Compound, Symmetry, Method, Mean Bader charge (Sc) [e], Mean Bader charge (Pt) [e], Mean Bader charge (Sn) [e]
PtScSn, #189, DFT-r2SCAN, 1.64, -1.81, 0.17